Crystal & Symmetry & Theory & Result \\
\hline
MgHfB4 & Immm & r2SCAN & states at the Fermi level per eV per atom of its element (Hf 5d) 0.58; states at the Fermi level per eV per atom of its element (B 2p) 0.12 \\
monoclinic Sc6Zr2O & C2/m & r2SCAN & states at the Fermi level per eV per atom of its element (Sc 3d) 1.02; states at the Fermi level per eV per atom of its element (Zr 4d) 0.97; states at the Fermi level per eV per atom of its element (O 2p) 0.029 \\
monoclinic Mg14HfZr & Pm & r2SCAN & states at the Fermi level per eV per atom of its element (Hf 5d) 1.50; states at the Fermi level per eV per atom of its element (Zr 4d) 1.70 \\
Pu2C3-type Th2C3 & - & r2SCAN & states at the Fermi level per eV per atom of its element (Th 6d) 0.30; states at the Fermi level per eV per atom of its element (Th 5f) 0.24; states at the Fermi level per eV per atom of its element (C 2p) 0.22 \\
2H-NbSe2 & P63/mmc & r²SCAN+rVV10 & states at the Fermi level per eV per atom of its element (Nb 4d) 0.74; states at the Fermi level per eV per atom of its element (Se 4p) 0.099 \\
tetragonal Ti2Ni2Ir2ZnAl & P-4m2 & r2SCAN & states at the Fermi level per eV per atom of its element (Ti 3d) 0.76; states at the Fermi level per eV per atom of its element (Ni 3d) 0.51; states at the Fermi level per eV per atom of its element (Ir 5d) 0.27; states at the Fermi level per eV per atom of its element (Zn 3d) 0.011; states at the Fermi level per eV per atom of its element (Al 3p) 0.26 \\
La3Al2Si3 & Cmcm & r2SCAN & states at the Fermi level per eV per atom of its element (La 5d) 0.60; states at the Fermi level per eV per atom of its element (La 4f) 0.080; states at the Fermi level per eV per atom of its element (Al 3p) 0.21; states at the Fermi level per eV per atom of its element (Si 3p) 0.17 \\
Sc3Zr3RuBi2 & P-62m & r2SCAN & states at the Fermi level per eV per atom of its element (Sc 3d) 1.18; states at the Fermi level per eV per atom of its element (Zr 4d) 1.40; states at the Fermi level per eV per atom of its element (Ru 4d) 0.76; states at the Fermi level per eV per atom of its element (Bi 6s) 0.008; states at the Fermi level per eV per atom of its element (Bi 6p) 0.16 \\
rhombohedral LaAu4Zn2Al & R-3m & r2SCAN & states at the Fermi level per eV per atom of its element (La 5d) 0.75; states at the Fermi level per eV per atom of its element (La 4f) 0.081; states at the Fermi level per eV per atom of its element (Au 5d) 0.071; states at the Fermi level per eV per atom of its element (Zn 3d) 0.006; states at the Fermi level per eV per atom of its element (Al 3p) 0.40 \\
Ag6UF12 & R-3 & r2SCAN & states at the Fermi level per eV per atom of its element (Ag 4d) 0.78; states at the Fermi level per eV per atom of its element (U 6d) 0.010; states at the Fermi level per eV per atom of its element (U 5f) 0.042; states at the Fermi level per eV per atom of its element (F 2p) 0.15 \\
trigonal Nb3V8W & P3m1 & r2SCAN & states at the Fermi level per eV per atom of its element (Nb 4d) 0.25; states at the Fermi level per eV per atom of its element (V 3d) 0.64; states at the Fermi level per eV per atom of its element (W 5d) 0.24 \\
hexagonal YbGaGe & P6_3/mmc & r2SCAN & states at the Fermi level per eV per atom of its element (Yb 5d) 0.42; states at the Fermi level per eV per atom of its element (Yb 4f) 0.49; states at the Fermi level per eV per atom of its element (Ga 4s) 0.035; states at the Fermi level per eV per atom of its element (Ga 4p) 0.19; states at the Fermi level per eV per atom of its element (Ge 4s) 0.014; states at the Fermi level per eV per atom of its element (Ge 4p) 0.11 \\
Ti2Te & I4/mmm & r2SCAN & states at the Fermi level per eV per atom of its element (Ti 3d) 0.88; states at the Fermi level per eV per atom of its element (Te 5s) 0.011; states at the Fermi level per eV per atom of its element (Te 5p) 0.057 \\
monoclinic HfFe2Pd8 & C2/m & r2SCAN & states at the Fermi level per eV per atom of its element (Hf 5d) 0.54; states at the Fermi level per eV per atom of its element (Fe 3d) 0.82; states at the Fermi level per eV per atom of its element (Pd 4d) 0.27 \\
monoclinic BaRhSb & P2_1/c & r²SCAN+rVV10 & states at the Fermi level per eV per atom of its element (Ba 5d) 0.16; states at the Fermi level per eV per atom of its element (Rh 4d) 0.28; states at the Fermi level per eV per atom of its element (Sb 5s) 0.015; states at the Fermi level per eV per atom of its element (Sb 5p) 0.24 \\
monoclinic Y4Ge2SeS & P2/m & r2SCAN & states at the Fermi level per eV per atom of its element (Y 4d) 0.16; states at the Fermi level per eV per atom of its element (Ge 4s) 0.00; states at the Fermi level per eV per atom of its element (Ge 4p) 0.19; states at the Fermi level per eV per atom of its element (Se 4p) 0.041; states at the Fermi level per eV per atom of its element (S 3p) 0.038 \\
orthorhombic LaMg2Al & Cmcm & r2SCAN & states at the Fermi level per eV per atom of its element (La 5d) 0.73; states at the Fermi level per eV per atom of its element (La 4f) 0.047; states at the Fermi level per eV per atom of its element (Al 3p) 0.20 \\
rhombohedral MgHf & R-3m & r2SCAN & states at the Fermi level per eV per atom of its element (Hf 5d) 0.63 \\
cubic ScZrFeCu & F-43m & r2SCAN & states at the Fermi level per eV per atom of its element (Sc 3d) 0.72; states at the Fermi level per eV per atom of its element (Zr 4d) 0.94; states at the Fermi level per eV per atom of its element (Fe 3d) 0.90; states at the Fermi level per eV per atom of its element (Cu 3d) 0.20 \\
half-Heusler MgPtSb & - & r2SCAN & states at the Fermi level per eV per atom of its element (Pt 5d) 0.29; states at the Fermi level per eV per atom of its element (Sb 5s) 0.043; states at the Fermi level per eV per atom of its element (Sb 5p) 0.65 \\
monoclinic Tl2MnSb2Se6 & C2/m & r²SCAN+rVV10 & states at the Fermi level per eV per atom of its element (Tl 6s) 0.070; states at the Fermi level per eV per atom of its element (Tl 6p) 0.12; states at the Fermi level per eV per atom of its element (Mn 3d) 0.54; states at the Fermi level per eV per atom of its element (Sb 5s) 0.25; states at the Fermi level per eV per atom of its element (Sb 5p) 0.043; states at the Fermi level per eV per atom of its element (Se 4p) 0.53 \\
triclinic CoNi7Pt4 & P-1 & r2SCAN & states at the Fermi level per eV per atom of its element (Co 3d) 1.03; states at the Fermi level per eV per atom of its element (Ni 3d) 0.97; states at the Fermi level per eV per atom of its element (Pt 5d) 0.48 \\
Zr5Cu4Zn & P4/mmm & r2SCAN & states at the Fermi level per eV per atom of its element (Zr 4d) 0.85; states at the Fermi level per eV per atom of its element (Cu 3d) 0.11; states at the Fermi level per eV per atom of its element (Zn 3d) 0.010 \\
tetragonal BaMg9Zn2 & I4_1/amd & r2SCAN & states at the Fermi level per eV per atom of its element (Ba 5d) 0.87; states at the Fermi level per eV per atom of its element (Zn 3d) 0.004 \\
rhombohedral Ce5Y3N8 & R-3m & r2SCAN & states at the Fermi level per eV per atom of its element (Ce 5d) 0.24; states at the Fermi level per eV per atom of its element (Ce 4f) 1.93; states at the Fermi level per eV per atom of its element (Y 4d) 0.23; states at the Fermi level per eV per atom of its element (N 2p) 0.033 \\
eta6-Cu5Sn4 & - & r2SCAN & states at the Fermi level per eV per atom of its element (Cu 3d) 0.098; states at the Fermi level per eV per atom of its element (Sn 5s) 0.11; states at the Fermi level per eV per atom of its element (Sn 5p) 0.39 \\
hexagonal Hf3C2P & P6_3/mmc & r2SCAN & states at the Fermi level per eV per atom of its element (Hf 5d) 0.32; states at the Fermi level per eV per atom of its element (C 2p) 0.078; states at the Fermi level per eV per atom of its element (P 3p) 0.15 \\
triclinic MgAg4Au2 & P1 & r2SCAN & states at the Fermi level per eV per atom of its element (Ag 4d) 0.039; states at the Fermi level per eV per atom of its element (Au 5d) 0.074 \\
monoclinic AuNb4P2S20 & C2/c & r²SCAN+rVV10 & states at the Fermi level per eV per atom of its element (Au 5d) 0.004; states at the Fermi level per eV per atom of its element (Nb 4d) 0.55; states at the Fermi level per eV per atom of its element (P 3p) 0.003; states at the Fermi level per eV per atom of its element (S 3p) 0.047 \\
hexagonal LaZnGe & P6_3/mmc & r2SCAN & states at the Fermi level per eV per atom of its element (La 5d) 0.72; states at the Fermi level per eV per atom of its element (La 4f) 0.037; states at the Fermi level per eV per atom of its element (Zn 3d) 0.011; states at the Fermi level per eV per atom of its element (Ge 4s) 0.006; states at the Fermi level per eV per atom of its element (Ge 4p) 0.10 \\
Ti10PtSb5 & I422 & r2SCAN & states at the Fermi level per eV per atom of its element (Ti 3d) 0.87; states at the Fermi level per eV per atom of its element (Pt 5d) 0.24; states at the Fermi level per eV per atom of its element (Sb 5s) 0.008; states at the Fermi level per eV per atom of its element (Sb 5p) 0.055 \\
monoclinic LaGaAl & C2/m & r2SCAN & states at the Fermi level per eV per atom of its element (La 5d) 0.67; states at the Fermi level per eV per atom of its element (La 4f) 0.079; states at the Fermi level per eV per atom of its element (Ga 4s) 0.031; states at the Fermi level per eV per atom of its element (Ga 4p) 0.26; states at the Fermi level per eV per atom of its element (Al 3p) 0.18 \\